DFT results

Task: estimate the DFT-r2SCAN result for IrNb<sub>2</sub>Ti<sub>2</sub> (space group I4/mmm).
Answer: shear modulus 62.4 GPa, modulus of elasticity in tension 168 GPa, Poisson's ratio 0.35, theoretical density 9.66 g/cc, bulk modulus −V(∂P/∂V) 182 GPa and elastic anisotropy index Aᵁ 0.19